First-principles data

Q: What does r²SCAN give for a (0001) slab of GaHgLa (P6$_{3}$mc, No. 186) (remark: on the La side of (0001), next to La)?
A: The r2SCAN activation energy for CH$_{4}$ dissociation from the gas phase is 0.681 eV, the r²SCAN barrier height ΔE‡ for dissociating adsorbed CH$_{4}$ is 0.81 eV, the r2SCAN TS energy for CH$_{4}$ dissociation relative to the gas-phase molecule and clean surface is 0.68 eV and the dissociative chemisorption energy of CH$_{4}$ with fragments on neighbouring sites at the r²SCAN level is -0.50 eV.